We ran Stillinger-Weber (force field) on Zn2SSe (Pmc21) and found that its cell volume (8 atoms) is 171.8 Å³.

When InTiNb2O6 (P63/mcm) is calculated with r²SCAN, the cell volume is 242.6 Å³ and the number of atoms in the cell is 20.

When orthorhombic RbBO2 (Pnma) is calculated with r2SCAN+rVV10, the cell volume (Z = 4) is 250.1 Å³.

We ran PBE+U on tetragonal Cs2KMn2F7 (I4/mmm) and found that its cell volume (24 atoms) is 442.1 Å³.

When tetragonal Ba4CaSn5O15 (P4/mmm) is calculated with r²SCAN, the cell volume is 347.8 Å³ and the number of formula units Z is 1.

We ran HSEsol on CsNbI4Cl2 (C2) and found that its cell volume (16 atoms) is 682.1 Å³ and its volume per atom is 42.63 Å³.

When orthorhombic Ru6Al5P (Immm) is calculated with r²SCAN, the cell volume is 311.8 Å³, the number of atoms in the cell is 24 and the volume per atom is 12.99 Å³.

We ran r2SCAN+rVV10 on monoclinic NaSnP (P21/c) and found that its cell volume (Z = 4) is 306.2 Å³.

When cubic SrTiO3 (Pm-3m) is calculated with PBE+U, the cell volume is 61.82 Å³, the number of atoms in the cell is 5 and the volume per atom is 12.36 Å³.

When tetragonal TiTa2Sb (P42/mmc) is calculated with BEEF-vdW, the cell volume (Z = 2) is 147.0 Å³.

We ran r²SCAN on cubic Fe11Co12B6 (Fm-3m) and found that its cell volume is 1160 Å³ and its number of formula units Z is 4.

When rhombohedral NaBi2FeO6 (R3) is calculated with r2SCAN+U, the cell volume (hexagonal axes) is 404.7 Å³ and the number of formula units Z is 3.

When tetragonal LaHfAs (P4/nmm) is calculated with MS-PBEl, the cell volume (6 atoms) is 145.0 Å³ and the volume per atom is 24.17 Å³.

We ran r2SCAN+rVV10 on Ag2WS4 (I-42m) and found that its cell volume (14 atoms) is 335.3 Å³.

We ran PBE on rhombohedral Ga2O3 (R-3) and found that its cell volume (hexagonal axes, 30 atoms) is 318.0 Å³.

When Ag2CdSiS2Se2 (C2) is calculated with r²SCAN, the cell volume is 381.3 Å³ and the number of atoms in the cell is 16.